First-principles data

orthorhombic La3Pd2Cu9 in Immm by r2SCAN+rVV10 -> magnetic moment per formula unit 0.00 μB
hexagonal GdNiGa in P-62m by r²SCAN -> net moment per formula unit 7.38 μB
rhombohedral TaMnMoP3 in R3 by AM05 -> net moment 0.40 μB per formula unit
tetragonal MgIn2Te4 in P-42c by r2SCAN+rVV10 -> net moment per formula unit 0.00 μB
tetragonal LiNbRhAl in P4/nmm by r²SCAN -> total magnetic moment 0.00 μB per formula unit
rhombohedral SrMn(BO3)2 in R-3 by r2SCAN+U -> net magnetic moment per formula unit 0.00 μB
orthorhombic Cr2Se2S in Pbcn by r2SCAN+rVV10 -> net magnetic moment 6.0 μB per formula unit
rhombohedral SrMg6Al2 in R-3m by r2SCAN+rVV10 -> total magnetic moment 0.00 μB per formula unit
Tb2SnI2 in R-3m by vdW-DF3-opt2 (remark: 4f moments left out) -> net moment 0.00 μB per formula unit
rhombohedral Ba2PCl in R-3m by r2SCAN+rVV10 -> magnetic moment per formula unit 0.00 μB
NaInGe2 in C2221 by r2SCAN+rVV10 -> net moment 0.00 μB per formula unit
cubic PbHgS2 in Fd-3m by r2SCAN+rVV10 -> net moment per formula unit 0.00 μB
α-SnO in P4/nmm by vdW-DF-cx -> magnetic moment 0.00 μB per formula unit
tetragonal Ni5GeS2 in I4/mmm by r2SCAN+rVV10 -> total spin moment per formula unit 0.00 μB
tetragonal BaZrCo2 in P4/mmm by r²SCAN (remark: another spin order may be lower) -> magnetic moment 1.75 μB per formula unit
Cr3Ir in Pm-3n by PBE+D3 (remark: in its own antiferromagnetic order) -> magnetic moment 0.00 μB per formula unit